Simulation summary

r2SCAN predicts that NaFe12As6 in P-31m has a net moment of 30.68 μB/formula unit. r²SCAN+rVV10 gives BeZn3Al4Sb4Te4 in Pm, No. 6 a net moment of 0.00 μB/formula unit. r2SCAN predicts that bismuth indate in R3c, No. 161 has a net moment of 0.00 μB/formula unit. PBEsol gives Cr3SnP in P-421m, No. 113 (remark: doubtful; another spin order may be lower) a net moment of 0.92 μB/formula unit. r2SCAN gives RbLiP2O6 in C2, No. 5 a net moment of 0.00 μB/formula unit. rVV10 gives vanadium ditelluride in P-3m1, No. 164 (remark: other calculations of this phase find no net moment) a net moment of 1.18 μB/formula unit. PBE predicts that LiTa2B6 in P6/mmm, No. 191 has a net moment of 0.00 μB/formula unit. PBE predicts that Y6Mn14Fe9 in Fm-3m, No. 225 (remark: another spin order may be lower) has a net moment of 2.00 μB/formula unit. PBEsol predicts that Cs2IrCl3I3 in R3m, No. 160 (remark: doubtful: the smearing may have much effect on the result; another spin order may be lower) has a net moment of 1.09 μB/formula unit. r2SCAN gives LiPt2Al4 in P4/mmm a net moment of 0.00 μB/formula unit. r2SCAN gives Hf2TiO6 in P42/mnm, No. 136 a net moment of 0.00 μB/formula unit. BLYP gives FeIr3 in P4/mmm, No. 123 a net moment of 0.00 μB/formula unit. r2SCAN gives VPd6Sb in Fm-3m a net moment of 0.00 μB/formula unit. HSEsol predicts that K2Mn(SO4)2·2H2O in P-1, No. 2 (remark: in its own antiferromagnetic order) has a net moment of 0.00 μB/formula unit. r²SCAN+rVV10 gives KRh2Sb2 in P4/nmm, No. 129 (remark: the magnetic order is undecided) a net moment of 0.21 μB/formula unit. HSE06 gives ScCr2B6 in P6/mmm a net moment of 4.21 μB/formula unit.